{"formula": "In2AlPAs2", "sg": "Cm", "xc": "PET-MAD-S 1.6 (machine-learned potential)", "cell volume V (12 atoms) [Å³]": 306.4, "volume per atom [Å³]": 25.54}
{"formula": "CoSnF6", "sg": "R-3", "xc": "r2SCAN", "conventional cell volume (hexagonal axes) [Å³]": 320.0, "number of formula units Z": 3}
{"formula": "LuSeF", "sg": "P4/nmm", "xc": "SevenNet-l3i5 (machine-learned potential)", "volume of the conventional unit cell [Å³]": 102.0, "number of atoms in the cell": 6}
{"formula": "GeZn3Zr2", "sg": "Pmm2", "xc": "r2SCAN+SOC", "unit cell volume (Z = 1) [Å³]": 101.8, "volume per atom [Å³]": 16.97}
{"formula": "Mo2SSe3", "sg": "P3m1", "xc": "optB88-vdW", "unit-cell volume [Å³]": 123.3, "number of formula units Z": 1, "volume per atom [Å³]": 20.55}
{"formula": "Pd5Pt4", "sg": "C2/m", "xc": "r2SCAN", "volume of the conventional unit cell [Å³]": 271.7, "number of formula units Z": 2}
{"formula": "Tl2Ga2SeTe3", "sg": "Cmcm", "xc": "PBEsol", "cell volume [Å³]": 934.9, "number of atoms in the cell": 32, "volume per atom [Å³]": 29.22}
{"formula": "Ga3Ru4V", "sg": "I4/mmm", "xc": "r2SCAN", "volume of the conventional unit cell [Å³]": 214.2, "number of formula units Z": 2, "volume per atom [Å³]": 13.39}
{"formula": "CdP2", "sg": "Pna21", "xc": "HSE06", "cell volume (Z = 4) [Å³]": 281.6}
{"formula": "Y2Sb", "sg": "P4/nmm", "xc": "PBEsol", "volume of the unit cell [Å³]": 163.2, "number of atoms in the cell": 6, "volume per atom [Å³]": 27.19}
{"formula": "ordered LiIn0.5Ga0.5Te2", "sg": "I-42m", "xc": "PET-OMat-S (machine-learned potential)", "unit cell volume [Å³]": 514.2, "number of atoms in the cell": 16, "volume per atom [Å³]": 32.14}
{"formula": "TbTi2Ga4", "sg": "I4/mmm", "xc": "r2SCAN", "remark": "doubtful", "unit cell volume [Å³]": 247.3, "number of formula units Z": 2}